Simulation summary

- CuCo$_{2}$Ba [Cm]: HISS (remark: doubtful) cell volume 190.8 Å³, number of atoms in the cell 8, volume per atom 23.85 Å³
- LuRbCs$_{2}$F$_{6}$ [P2$_{1}$/c]: DFT (r2SCAN) cell volume 436.6 Å³, number of atoms in the cell 20